{"compound": "Li2CoRh2O6", "space_group": "C2/m", "method": "r2SCAN+U", "conventional cell volume (22 atoms) [Å³]": 214.5}
{"compound": "GeSi₂", "space_group": "No. 180", "method": "PET-OMAD-S (machine-learned potential)", "cell volume V (Z = 3) [Å³]": 142.2}